Calculated properties

## Ni3InSnS2 (space group R-3m)
r2SCAN meta-GGA results
density of states N(E) averaged over approximately EF ± 0.2 eV: 0.444 states/eV per atom

## As3Ba4I3Ra2 (space group P-1, #2)
SOGGA results
atomic volume: 40.9 Å³ per atom

## Gd3TaO7 (gadolinium tantalum oxide) (space group Cmcm, #63)
r2SCAN meta-GGA results
shortest Ta–O bond length: 1.96 Å
shortest Gd–O bond length: 2.23 Å

## ordered Cd0.8Zn0.2Se (space group R3m, #160), Fe_Zn defect, in the growth that favours it most
r²SCAN+rVV10 with HSE06 band edges results
defect formation energy at the valence band maximum (q = +1): -0.34 eV
defect formation energy at the valence band maximum (q = 0): 0.28 eV
defect formation energy at the valence band maximum (q = -1): 2.70 eV

## CdCrPuO6 (cadmium chromium plutonium oxide) (space group P-31c, #163)
r²SCAN+U results
Vzz at the O nucleus: -5.40 ×10²¹ V/m²
asymmetry parameter η of the O EFG tensor: 0.50
magnitude of CQ(O): 3.34 MHz
maximum oxygen nuclear quadrupole resonance (NQR) frequency: 0.960 MHz

## Sc2O (scandium oxide) (space group I4_1/amd, #141)
r2SCAN meta-GGA results
compression modulus: 121 GPa

## CGeSi2 (space group P-4m2, #115), -0.5% uniaxial strain along [100]
r2SCAN meta-GGA results
lowest zone-centre optic mode frequency (negative when imaginary): 92.76 cm-1

## YPt4GaAl2 intermetallic (space group R-3m, #166), Zn_Ga defect, 1 in 4
GGA-PBEsol results
substitutional energy: 0.16 eV

## La2RhPt intermetallic (space group Amm2, #38)
r2SCAN meta-GGA results
mean atoms-in-molecules (AIM) charge on La: 1.40 e
mean atoms-in-molecules (AIM) charge on Rh: -1.28 e
mean atoms-in-molecules (AIM) charge on Pt: -1.52 e

## pyrochlore lutetium titanate, at 6 GPa
HSE06 hybrid DFT results
calculated E_gap: 4.34 eV

## Ba3Sc2IrO9 (barium scandium iridium oxide) (space group P-3m1, #164), (10-12) facet
r2SCAN meta-GGA results
E_surf: 1.28 J/m2

## U3NiRu2Al3 intermetallic (space group P-62m, #189)
r2SCAN meta-GGA results
(ρλ)_max (worst transport axis): 65.2 ×10⁻¹⁶ Ω m²

## ordered AlSb0.5As0.5 (space group P-4m2, #115), free carriers (electrons)
r²SCAN with spin–orbit coupling results
Seebeck coefficient at room temperature and a carrier concentration of 1e+18 cm⁻³: -292 μV K⁻¹
Seebeck coefficient at room temperature and a carrier concentration of 1e+19 cm⁻³: -123 μV K⁻¹
Seebeck coefficient at room temperature and a carrier concentration of 1e+20 cm⁻³: -55 μV K⁻¹

## LaPd2Ga4 intermetallic (space group Pnma, #62)
r2SCAN meta-GGA results
Drude plasma energy ħΩ_p: 4.05 eV
√⟨v_F²⟩: 5.68 ×10⁵ m/s
ρλ: 17.9 ×10⁻¹⁶ Ω m²
lowest plasma frequency ωp: 3.04 eV
max. plasma freq.: 5.38 eV
electrical resistivity times electron mean free path (ρ·λ) for transport along the best axis: 10.7 ×10⁻¹⁶ Ω m²

## cubic F6InKRb2
r2SCAN meta-GGA results
C11: 87.2 GPa
C12: 14.1 GPa
C44: 6.4 GPa

## CsPrMnTe3 (cesium praseodymium manganese telluride) (space group Cmcm, #63)
r²SCAN+rVV10 results
atomic volume: 38.0 Å³ per atom

## MnSO4·H2O (space group C2/c, #15)
r²SCAN+U and HSE06 results
static dielectric constant: 7.1

## molybdenum trifluoride (MoF3) (space group R-3c, #167)
r²SCAN+U results
average Mo vibrational frequency ωav: 232 cm-1
average F vibrational frequency ωav: 304 cm-1

## Ti6FeSi2 (space group P-62m)
r2SCAN meta-GGA results
remark: With all its spins parallel, the crystal lies 4.2 meV per spin above this order in r2SCAN, which is far less than in the model. So its spins don't follow the model, and none of these values can be relied on
Curie–Weiss θ: -101 K

## Au3Ag7 intermetallic (space group C2/m, #12)
mBEEF results
calculated E_gap: 0.00 eV

## Pd (110) contact to single-layer ZrSe3
r²SCAN+rVV10 with HSE06 band edges results
remark: the sheet didn't stay whole; this method failed a lab check: a barrier's change between two contacts, against spectra
Ec − EF at the interface: 0.255 eV
EF − Ev at the interface: 0.969 eV

## Ag2BeSiTe4 (space group I-42m)
r2SCAN meta-GGA results
shear modulus: 18 GPa
Young's modulus of elasticity: 49 GPa

## C5Si4Ti (space group P3m1, #156)
r2SCAN meta-GGA results
calculated E_gap: 1.23 eV

## LaPtGa2Al intermetallic (space group Imm2, #44)
r2SCAN meta-GGA results
Vzz at the La nucleus: 8.34 ×10²¹ V/m²
asymmetry parameter η of the La EFG tensor: 0.01
magnitude of CQ(La): 41.6 MHz
maximum lanthanum nuclear quadrupole resonance (NQR) frequency: 8.91 MHz
Vzz at the Al nucleus: 3.22 ×10²¹ V/m²
asymmetry parameter η of the Al EFG tensor: 0.07

## Sc3CoC4 deposited on ZnTe (110)
r²SCAN with HSE06 band edges results
remark: this method failed its lab check
Ec − EF at the interface: 0.42 eV
EF − Ev at the interface: 1.54 eV

## FrRbTe2 (space group Pnma)
r²SCAN+rVV10 results
enthalpy of formation: -0.99 eV/atom

## Mg2ZrCu intermetallic (space group P4mm, #99)
r2SCAN meta-GGA results
magnitude of CQ(Cu): 2.76 MHz
maximum copper nuclear quadrupole resonance (NQR) frequency: 1.38 MHz

## KSn(SO4)F (space group P-1)
r2SCAN meta-GGA results
electron mass 24° off the [110] direction: 0.97 m₀
electron effective mass me* (18° off the b-axis): 1.2 m₀
electron effective mass along a direction 9° from the reciprocal axis c*: 1.8 m₀

## Co2GeMn4Si (space group P-4m2, #115)
r2SCAN meta-GGA results
interband ε2 at 3 eV: 21
interband ε2 at 5 eV: 8.9

## a-Si21.8O58.8B3.4K11.8Ca2.5Mg1.6
r²SCAN+rVV10 results
remark: a learned potential made the glass
P-wave velocity VP: 4.67 km/s
transverse elastic wave velocity: 2.71 km/s

## TiPdSn intermetallic (space group F-43m, #216), on the lattice of HfPdSn
GGA-PBEsol results
lowest zone-centre optic mode frequency (negative when imaginary): 166.9 cm-1

## Sr2GaAlSe5 (space group Cmc21), Al vacancy
r²SCAN+rVV10 with HSE06 band edges results
remark: further charges may be stable
ε(+2/+1) − Ev: 0.06 eV
Ec − ε(+2/+1): 2.21 eV
ε(+1/-2) − Ev: 0.99 eV
Ec − ε(+1/-2): 1.28 eV
ε(-2/-3) − Ev: 1.32 eV
Ec − ε(-2/-3): 0.94 eV